DFT results

Q: What does r²SCAN+rVV10 with HSE06 band edges give for cubic GaAs (110) deposited on tetragonal ZnSiAs2 (110) (remark: not checked against measurements)?
A: The valence offset (film less substrate) is 0.17 eV and the conduction offset (film less substrate) is -0.22 eV.

Task: estimate the DFT (r2SCAN) result for La2Rh2Zn [C2/c, No. 15].
Answer: shear modulus 22.9 GPa, Young's modulus 63.2 GPa, Poisson ratio 0.38, density 8.29 g/cm³, hydrostatic bulk modulus 84.9 GPa and universal anisotropy index 0.99

Q: What does DFT (r2SCAN) give for Ba2Fe6O11 [Pnnm, No. 58]?
A: The largest atomic moment is 3.87 μB, the magnetisation is 0.00 T and the lead of parallel spins over the best other order is -357 meV per magnetic atom.

Task: estimate the DFT (r2SCAN) result for K4HgP2 [R-3m, No. 166].
Answer: r2SCAN gap without the coupling 1.35 eV

Task: estimate the DFT (r2SCAN) result for La8AsSe3S4 [R-3m, No. 166].
Answer: plasma energy 3.3 eV, root mean square Fermi speed 0.50 ×10⁶ m/s, states of both spins at Fermi level 0.47 per eV per atom, electron phonon coupling lambda 0.32, transport electron phonon coupling 0.36 and phonon energy below which half of the transport coupling lies 12 meV

Task: estimate the DD-RSH-CAM result for Cs3SO4H [P-43m, No. 215] (at the lattice parameters of Cs3SO4F).
Answer: theoretical band gap 5.73 eV

Task: estimate the DFT (r2SCAN) result for G-phase Mg6Ni16Ge7.
Answer: interband ε2 (0.5 eV) 91, interband ε2 (0.75 eV) 74, interband ε2 (1 eV) 39, interband ε2 (1.25 eV) 33, interband ε2 (1.5 eV) 26 and interband ε2 (2 eV) 14

Q: What does DFT (r2SCAN) give for InGa2N3 [Cmc2_1, No. 36] (600 K)?
A: The cubic forces at classical thermal displacements percent of harmonic is 21, the four phonon percent of heat carrying phonons scattering is 8 and the tunnelling percent of conductivity is 1.

Task: estimate the r²SCAN+rVV10 result for the orthorhombic PtSi (100)/monoclinic CuNbO3 (110) interface (remark: this method failed a lab check: work of separation).
Answer: work of separation 1.61 J/m²

Q: What does DFT (r2SCAN) give for Mg4Sn2Bi [P2_1/m, No. 11]?
A: The nearest neighbours (Mg–Sn) is 2.88 Å and the nearest neighbours (Mg–Bi) is 3.04 Å.

Q: What does DFT (r2SCAN) give for YZn9Al2 [I4_1/amd, No. 141]?
A: The electrons per atom (filled shells, Y 4d) is 2.8, the band centre from the Fermi level (filled shells, Y 4d) is -2.59 eV, the electrons per atom (filled shells, Zn 3d) is 10, the band centre from the Fermi level (filled shells, Zn 3d) is -8.20 eV, the electrons per atom (filled shells, Al 3p) is 3.5 and the band centre from the Fermi level (filled shells, Al 3p) is -4.29 eV.

Q: What does HSE06+BSE give for NaYOsH6 [F-43m, No. 216] (at p = 12 GPa)?
A: The refractive index at 589 nm with excitons is 2.477.

Q: What does PET-MAD-S 1.6 (machine-learned potential) give for In3NPAs [Cm, No. 8]?
A: The volume is 22.6 Å³ per atom.

Task: estimate the r²SCAN+U result for Ra2CuMn(P2O7)2 [P1, No. 1].
Answer: mean Bader charge (Ra) 1.74 e, mean Bader charge (Cu) 1.30 e, mean Bader charge (Mn) 1.59 e, mean Bader charge (P) 3.86 e and mean Bader charge (O) -1.56 e

Task: estimate the r²SCAN+rVV10 result for SnCl2F2 [P-1, No. 2].
Answer: theoretical band gap 3.08 eV

Task: estimate the DFT-PBEsol result for WNbMo3 [R3m, No. 160].
Answer: resistivity times mean free path, ρλ (in the basal plane) 8.184 10⁻¹⁶ Ω m², resistivity times mean free path, ρλ (along c) 7.174 10⁻¹⁶ Ω m², Poisson's ratio (Hill average) 0.303, longitudinal speed of sound in a polycrystal 6.039 km/s, transverse speed of sound in a polycrystal 3.211 km/s and elastic Debye temperature 425.9 K

Q: What does MACE-MPA-0 (machine-learned potential) give for PtAg3 [Pm-3m, No. 221] (under uniaxial strain of +2% in the [001] direction)?
A: The lowest optical phonon at the zone centre (negative if imaginary) is 94.51 cm⁻¹.

Q: What does DFT (r2SCAN) give for tin-119 Mössbauer spectra of Pt7Ga2Sn [I4/mmm, No. 139]?
A: The isomer shift against CaSnO3 or SnO2 (Sn) is 1.24 mm/s, the quadrupole splitting (Sn) is 0.15 mm/s, the field gradient Vzz (Sn) is -1.77 ×10²¹ V/m² and the field gradient's asymmetry (Sn) is 0.00.

Q: What does DFT (r2SCAN) give for TlAg2AuF8 [P-1]?
A: The energy above hull is 32 meV/atom, the cohesive energy is 3.01 eV/atom, the density is 7.13 g/cm³ and the formation energy with spin-orbit coupling is -1.483 eV/atom.

Q: What does r²SCAN+rVV10 give for 1T-PtS2?
A: The percent change of axes for 1 percent of volume (a) is -0.02 and the percent change of axes for 1 percent of volume (c) is 1.03.

Task: estimate the hybrid DFT (HSE06) result for BaSr2S3 [P-3m1, No. 164].
Answer: theoretical least direct gap 3.62 eV and theoretical band gap with spin-orbit coupling 3.20 eV

Q: What does hybrid DFT (HSE06) give for an interstitial C atom (C_i) in melt-quenched amorphous Al28.57Mg14.29O57.14 (site average) (remark: this method missed its lab check; a learned potential made the glass; only 2 of 6 sites gave a value)?
A: The vertical level above valence band (charge +2 to +3) is -1.02 eV, the vertical level below conduction band (charge +2 to +3) is 6.27 eV, the vertical level above valence band (charge +2 to +1) is 5.17 eV and the vertical level below conduction band (charge +2 to +1) is -0.06 eV.

Q: What does r²SCAN+SOC give for electrons in La2AuAs2O [C2/m] (remark: The undoped crystal's own electrons and holes change the coefficient by 10 μV/K or more up to 10¹⁹ per cm³ at 300 K, up to 10²⁰ at 600 K and up to 10²⁰ at 900 K, and the second set's often at heavier doping and lower temperature too. Those values hang on the gap, and on giving electrons and holes the same relaxation time. r2SCAN usually makes a gap too narrow. HSE06 gives these bands a gap of 0.27 eV)?
A: The Seebeck coefficient at 300 K (doping 1e+18 per cm³) is -157 μV/K, the Seebeck coefficient at 300 K (doping 1e+19 per cm³) is -268 μV/K, the Seebeck coefficient at 300 K (doping 1e+20 per cm³) is -130 μV/K and the Seebeck coefficient at 300 K (doping 1e+21 per cm³) is -36 μV/K.

Task: estimate the DFT-PBEsol result for ordered AlAs0.2Sb0.8 [R3m, No. 160] (biaxially strained by -1.6% in the (0001) plane) (remark: without LO-TO splitting).
Answer: highest zone-center phonon frequency 359 cm⁻¹